Computed values

Calculations on a F-on-O substitution (F_O) in delafossite CuRhO2 with r2SCAN with HSE06 band edges (remark: further charges may be stable) yield a (1+/1-) thermodynamic transition level above the valence band edge of 1.36 eV and a (1+/1-) thermodynamic transition level below the conduction band edge of 0.89 eV.

Calculations on Nd2HfS5 (Pnma) with DFT (r2SCAN) yield an avg. on-site spring constant k of Nd of 127 N/m, an avg. on-site spring constant k of Hf of 183 N/m and an avg. on-site spring constant k of S of 121 N/m.

With HSE06 + spin-orbit coupling, we obtain for negative charge carriers (e⁻) in Ag5ScF8 (C2) a 600 K Seebeck coefficient when doped to 1e+18 carriers per cubic centimeter of -504 μV/K, a 600 K Seebeck coefficient when doped to 1e+19 carriers per cubic centimeter of -308 μV/K and a 600 K Seebeck coefficient when doped to 1e+20 carriers per cubic centimeter of -131 μV/K.

With DFT (r2SCAN), we obtain for Ca2PdSn6 (Amm2) a Bader volume averaged over Ca sites of 15.4 Å^3, a Bader volume averaged over Pd sites of 24.6 Å^3 and a Bader volume averaged over Sn sites of 31.3 Å^3.

With r2SCAN+rVV10, we obtain for I4/m Ga2Te5(100) on Pnnm Bi2O2S(021) an ideal work of separation of 0.21 J m⁻², a shortest interatomic distance across the interface of 3.37 Å and an interface dipole potential step ΔV of -0.12 eV.

Calculations on an Al-on-Mg substitution (Al_Mg) in SrMg2S3 (P-3m1) (at the allowed chemical potentials that minimize its formation energy) with r2SCAN with HSE06 band edges (remark: further charges may be stable) yield a formation energy (E_F = E_g/2) of 0.25 eV.

With DFT-PBEsol, we obtain for chalcopyrite lithium gallium ditelluride (I-42d) (remark: doubtful) an electron effective mass of 0.50 m₀.

With DFT (r2SCAN), we obtain for Sc5IrNi4(101) (P4/mmm) (film thickness 9.2 Å) an E_surf of 2.05 J m⁻².

With DFT (r2SCAN), we obtain for K2Ac2Hf3O10 (I4/mmm) an energy separation between the two highest valence bands of 0.00 eV.

Calculations on CoNi6Rh2 (C2/m) with DFT (r2SCAN) yield a DOS at E_F of 1.06 per eV per atom.

With DFT (r2SCAN), we obtain for K6AmO6 (R-3) an electron effective mass of 29.00 m₀.

Calculations on TiPdGe (F-43m) with v2-sregTM yield a directionally averaged hole effective mass (harmonic mean) of 0.835 m₀.

With DFT (r2SCAN), we obtain for Ca2Pt2InGa3 (Cm) an Im ε_inter at ħω = 3 eV of 11 and an Im ε_inter at ħω = 5 eV of 5.2.

With DFT (r2SCAN), we obtain for VRhGe (P4/nmm) an ω_p of 1.80 eV, a root-mean-square Fermi velocity of 2.44 ×10⁵ m/s, a ρ·λ of 41.9 ×10⁻¹⁶ Ω m², a ħω_p,min of 1.67 eV, a max. plasma freq. of 1.86 eV and a resistivity–mean free path product along the best axis of 36.2 ×10⁻¹⁶ Ω m².

With DFT (r2SCAN), we obtain for CsNa2SbSe4 (I-42m) a bulk elastic modulus of 19 GPa.

With DFT (r2SCAN), we obtain for zinc substituted for gallium at the interface of InAs grown on GaSb(001) (1.33·10¹⁴ at./cm²) a relative energy (Ga site in bulk-like GaSb vs. main interface site) of 0.04 eV, a relative energy when substituting for Ga in the 8th GaSb atomic layer (main interface site = 0) of 0.04 eV, an energy of the Ga-site substitutional defect in the fourth atomic layer on the GaSb side, relative to the primary interface site of 0.03 eV and an E_rel (Ga site, GaSb atomic layer 2, main interface site = 0) of 0.00 eV.